{"compound": "Mg4AgZn(112)", "space_group": "I422", "method": "DFT (r2SCAN)", "work function [eV]": 3.9}
{"compound": "PbCu2O4", "space_group": "I4_1/a", "method": "Meep, on r2SCAN+U with the gap of HSE06", "wire-grid extinction ratio at 193 nm [dB]": 12.6, "wire-grid transmittance at 193 nm [%]": 35}
{"compound": "TcO3Cl", "space_group": "P21/c", "method": "r2SCAN+rVV10", "electron effective mass [electron masses]": 5.40}
{"compound": "MgHfO3", "space_group": "R3c", "method": "DFT-PBEsol", "formation energy [eV per atom]": -3.2}